First-principles data

When hexagonal calcium rhodium silicide Ca₂Rh₁₂Si₇ in P6̄ is calculated with r²SCAN, the free-carrier plasma energy without interband screening is 2.00 eV, the lowest unscreened intraband plasma energy over electric-field directions is 1.79 eV, the lowest plasmon frequency is 18.72 eV, the −ε_1/ε_2 at 633 nm is 0.05, the solar absorptivity of the opaque material is 41 % and the daylight transmittance of a 10 nm film is 23 %.